DFT results

* monoclinic lithium metavanadate (#15): r²SCAN+rVV10 net magnetization 0.0 Bohr magnetons per atom
* monoclinic MnVSiO5 (#9): r²SCAN+U net magnetization 0.0 Bohr magnetons per atom
* tetragonal Hg5P2Cl4 (#82): r²SCAN+rVV10 net magnetization 0.0 Bohr magnetons per atom
* hexagonal strontium zinc oxysulfide (#186): r2SCAN net magnetization 0.0 Bohr magnetons per atom
* tetragonal BaIr2GeSi (#107): r2SCAN net magnetization 0.0 Bohr magnetons per atom
* cubic Y3Al (#221): PBEsol net magnetization 0.0 Bohr magnetons per atom
* orthorhombic lithium tetrachlorozincate (#31): r²SCAN+rVV10 net magnetization 0.0 Bohr magnetons per atom
* monoclinic PbCdP2Se6 (#4): r²SCANh net magnetization 0.0 Bohr magnetons per atom
* orthorhombic Ba3SnH2 (#63): r2SCAN net magnetization 0.0 Bohr magnetons per atom
* BaHg2 (P6/mmm): r2SCAN net magnetization 0.0 Bohr magnetons per atom
* orthorhombic LiYSiO4 (#43): r2SCAN net magnetization 0.0 Bohr magnetons per atom
* spinel cadmium gallate: r2SCAN net magnetization 0.0 Bohr magnetons per atom
* trigonal Y2ThRh9H3 (#164): r2SCAN net magnetization 0.0 Bohr magnetons per atom
* orthorhombic Mo2GeB2 (#63): r2SCAN net magnetization 0.0 Bohr magnetons per atom
* MoB2 (P-6m2): r2SCAN net magnetization 0.0 Bohr magnetons per atom
* monoclinic Ni2Hf2Ta3O13 (#6): PBE net magnetization 0.0 Bohr magnetons per atom
* H2NiO2 (P-3m1), sheet, 2 layers: PW91 net magnetization 0.4 Bohr magnetons per atom
* cubic La3Zn (#221): r²SCANh net magnetization 0.0 Bohr magnetons per atom
* rhombohedral Ca2Ag3Bi3S8 (#166): r2SCAN net magnetization 0.0 Bohr magnetons per atom
* orthorhombic RbFeAl2F9 (#65): PBE net magnetization 0.0 Bohr magnetons per atom
* NiSn3S6 (C2/m): r2SCAN net magnetization 0.0 Bohr magnetons per atom
* tetragonal BaSrBe4P4 (#123): r2SCAN net magnetization 0.0 Bohr magnetons per atom
* tetragonal MnNi3Be2 (#123): r2SCAN net magnetization 0.0 Bohr magnetons per atom
* rhombohedral BaPb3 (#166): r2SCAN net magnetization 0.0 Bohr magnetons per atom